Calculated properties

Crystal; Symmetry; Theory; Result
K3Nb3O6(BO3)2; P31m, no. 157; r2SCAN; "vibrational entropy (50 K) 34 J/(mol K); vibrational entropy (100 K) 118 J/(mol K); vibrational entropy (200 K) 284 J/(mol K); vibrational entropy (298 K) 418 J/(mol K); vibrational entropy (600 K) 702 J/(mol K); vibrational entropy (1000 K) 940 J/(mol K)"
intermetallic Sr2Ni4Ga3; Cmce, no. 64; r2SCAN; "energy above hull 156 meV/atom; cohesive energy 3.66 eV/atom; states at Fermi level 0.52 per eV per atom; unenhanced Sommerfeld coefficient 10.98 mJ/(mol K²); density 6.77 g/cm³"